With r2SCAN meta-GGA, we obtain for hexagonal ZrMn6Ge5Sb (P-6m2, no. 187) a C11 of 237 GPa, a C12 of 75.9 GPa, a C13 of 56.6 GPa, a C33 of 275 GPa and a C44 of 78.7 GPa.

With r2SCAN meta-GGA, we obtain for C15 LuAl2 a 400–700 nm absorption cross section per volume of a sphere in water in the small-particle limit of 11 μm²/μm³ and a 700–1350 nm absorption cross section per volume of a sphere in water in the small-particle limit of 3.9 μm²/μm³.

Calculations on orthorhombic SrSn4Se5 (Immm, no. 71) (under uniaxial strain of -3% in the [010] direction, other dimensions fixed) with r2SCAN meta-GGA yield a frequency of the lowest Γ-point optical mode (negative values denote imaginary frequencies) of -35.53 cm⁻¹.

Calculations on tetragonal Ti2PtGa (P4/mmm, no. 123) with r2SCAN meta-GGA yield an average QTAIM charge of Ti of 1.24 e, an average QTAIM charge of Pt of -1.97 e and an average QTAIM charge of Ga of -0.50 e.

Calculations on orthorhombic RuRhPt (Pmmn, no. 59) with r2SCAN meta-GGA yield a 400–700 nm absorption cross section per volume of a sphere in water in the small-particle limit of 6.6 μm²/μm³ and a 700–1350 nm absorption cross section per volume of a sphere in water in the small-particle limit of 1.5 μm²/μm³.

Calculations on Y2ZrPt9 (P4/mmm) with r2SCAN meta-GGA yield a C11 of 285 GPa, a C12 of 161 GPa, a C13 of 157 GPa, a C33 of 284 GPa, a C44 of 104 GPa and a C66 of 106 GPa.

With DFT (PBEsol), we obtain for orthorhombic Al5N2As3 (Imm2, no. 44) a formation energy from the elements of -0.61 eV per atom.

With r²SCAN+U+rVV10, we obtain for cubic Cs2RbVCl6 (Fm-3m, no. 225) a ΔE_hull of 15 meV/atom and a calculated density of 3.21 g/cm³.

With r²SCAN+U, we obtain for triclinic nickel(II) metavanadate a maximum phonon wavenumber of 1033 cm⁻¹, a highest Γ-point LO phonon wavenumber of 1033 cm⁻¹, a ⟨ω_ph⟩ of 413 cm⁻¹, a Θ_D from the first moment of the phonon DOS of 792 K, a largest phonon band gap of 46 cm⁻¹ and a vibrational energy at 0 K of 76.7 meV/atom.

Calculations on a (100)-oriented surface of monoclinic Tm3Sc2Ru2 (C2/c, no. 15) with r2SCAN meta-GGA yield a surface energy σ of 1.29 J/m^2.

With r2SCAN meta-GGA, we obtain for orthorhombic VCo5 (Cmmm, no. 65) a bare conduction-electron plasma energy E_p of 4.63 eV, a smallest principal value of unscreened ħω_p of 4.22 eV, a lowest plasmon excitation energy of 12.60 eV, a −Re(ε)/Im(ε) at a wavelength of 633 nm of 0.01, a solar absorptance of an opaque sample of 35 % and a daylight transmittance of a 10 nm film of 14 %.

Calculations on rhombohedral Hf3ZrNb8 (R3m, no. 160) with r2SCAN meta-GGA yield a V/N of 19.9 A^3/atom.